Compound; Space group; System; Functional; Remark; Result; experiment
LiNa₂P; #194; -; LAK; -; "density 1.78 g/cm³; energy above competing phases -9 meV/atom"; -
Mn2Hf3O8; R-3m; -; GGA-PBE; -; "density 7.39 g/cm³; energy above competing phases 162 meV/atom; cohesive energy 6.67 eV/atom"; -
TiTcRuSb; P4mm; -; r2SCAN+rVV10; -; "density 9.83 g/cm³; energy above competing phases 201 meV/atom; cohesive energy 5.60 eV/atom; states at Fermi level 0.13 per eV per atom"; -
CaBr₂O₄; #12; -; r²SCAN; -; "density 3.93 g/cm³; energy above competing phases 208 meV/atom; cohesive energy 3.10 eV/atom"; -
Na2Se; P4/nmm; no spin; GGA-PBE; -; "density 2.75 g/cm³; cohesive energy 2.60 eV/atom"; Na2Se (Fm-3m): density = 2.63 g/cm³ (283 K), cohesive energy = 2.72 eV per atom (heats of formation)
Bi₂Si₂O₇; #2; -; r²SCAN; -; "density 6.54 g/cm³; energy above competing phases 36 meV/atom; cohesive energy 5.33 eV/atom"; -
Au₂SrBr₈; #12; -; rev-vdW-DF2; -; "density 5.11 g/cm³; states at Fermi level 0.294 per eV per atom"; -
AgYTe₂; #113; -; r2SCAN+rVV10; -; "density 6.39 g/cm³; energy above competing phases 2 meV/atom; cohesive energy 4.20 eV/atom"; density = 6.45 g/cm³ (tetragonal, AgGdTe2 type, X-ray)
CuBr2; P21/c; -; GGA-PBE; doubtful; "density 4.992 g/cm³; lattice constant a 4.226 Å"; CuBr2 (monoclinic, C2/m): density = 4.77 g/cm³
ScLiGe; #189; -; GGA-PBE; -; "density 3.93 g/cm³; energy above competing phases -49 meV/atom; cohesive energy 3.83 eV/atom; states at Fermi level 0.11 per eV per atom"; -
CrOCl; Pmmn; -; r2SCAN+rVV10; -; "density 3.64 g/cm³; energy above competing phases 29 meV/atom; cohesive energy 4.70 eV/atom"; density = 3.5 g/cm³
KZnAuCl4; C2; -; r2SCAN+rVV10; -; "density 3.95 g/cm³; cohesive energy 3.00 eV/atom"; -
Hf₄CP; #160; -; r²SCAN; -; "density 11.67 g/cm³; energy above competing phases 169 meV/atom; cohesive energy 6.86 eV/atom; states at Fermi level 0.46 per eV per atom"; -
Cd₂BaI₂Br₄; #139; -; r2SCAN+rVV10; -; "density 5.18 g/cm³; energy above competing phases 180 meV/atom; cohesive energy 2.78 eV/atom"; -
ZnFe; #221; -; GGA-PBEsol; -; "density 8.440 g/cm³; mean distance to the nearest neighbour 2.493 Å; lattice constant a 2.879 Å; mean distance from the Fe site to its 8 nearest neighbours 2.493 Å"; -
Li₇P₅; #121; -; LAK; -; density 1.73 g/cm³; -
antifluorite rubidium(I) oxide; -; -; r2SCAN+rVV10; -; "density 4.14 g/cm³; energy above competing phases -153 meV/atom; cohesive energy 2.63 eV/atom"; density = 4 g/cm³ (cubic, 298 K), cohesive energy = 2.569 eV per atom (cubic, 0 K)
SnNb₂Hf; #131; -; GGA-PBE; -; "density 10.12 g/cm³; cohesive energy 6.04 eV/atom; states at Fermi level 1.48 per eV per atom"; -
MoBe3B2; P6/mmm; -; GGA-PBEsol; -; "density 5.01 g/cm³; states at Fermi level 0.33 per eV per atom"; -
Mg16TiAl12; I-43m; -; r²SCAN; -; "density 2.26 g/cm³; energy above competing phases 47 meV/atom; cohesive energy 2.62 eV/atom; states at Fermi level 0.49 per eV per atom"; -
BeOsSi; #107; -; GGA-PBE; -; "density 10.97 g/cm³; energy above competing phases -109 meV/atom; cohesive energy 6.05 eV/atom"; -
Ga2ZrTiSe2; P4mm; -; r2SCAN+rVV10; -; "density 6.69 g/cm³; cohesive energy 4.69 eV/atom; states at Fermi level 0.485 per eV per atom"; -
chromic anhydride (CrO₃); #40; -; r²SCAN; -; "density 2.82 g/cm³; cohesive energy 4.64 eV/atom"; density = 2.74 g/cm³, cohesive energy = 1733.6 kJ/mol (298.15 K, atomisation enthalpy at 298 K)
CdPb₂F₆; #71; -; r²SCAN; -; "density 7.49 g/cm³; energy above competing phases 13 meV/atom; cohesive energy 3.85 eV/atom"; -
SnPbTl₂Te₄; #121; -; r2SCAN+rVV10; -; "density 7.60 g/cm³; cohesive energy 3.00 eV/atom"; -
ReGa₂O₆; #136; -; r²SCAN; -; "density 7.59 g/cm³; energy above competing phases 61 meV/atom; cohesive energy 5.25 eV/atom"; -
CrGeO₄; #65; -; r2SCAN+U; -; "density 5.51 g/cm³; energy above competing phases 35 meV/atom; states at Fermi level 0.08 per eV per atom"; -
LaK₃F₆; #14; -; GGA-PBE; -; "density 2.94 g/cm³; energy above competing phases 18 meV/atom; cohesive energy 4.68 eV/atom"; -
PtCoF₆; #148; -; r²SCAN; -; "density 6.23 g/cm³; energy above competing phases -93 meV/atom; cohesive energy 3.80 eV/atom"; density = 6.09 g/cm³ (LiSbF6 type, powder)
ZrAs; Fm-3m; -; r²SCAN; -; "density 6.78 g/cm³; energy above competing phases 67 meV/atom; cohesive energy 5.54 eV/atom; states at Fermi level 0.51 per eV per atom"; -
Si₂O₅H₂; #36; -; r2SCAN+rVV10; -; "density 2.08 g/cm³; energy above competing phases 44 meV/atom; cohesive energy 5.52 eV/atom"; Si2O5H2 (monoclinic, P2/c): density = 2.06 g/cm³
Au₂Ca₂O₅; #84; -; GGA-PBE; -; "density 7.11 g/cm³; cohesive energy 4.27 eV/atom"; -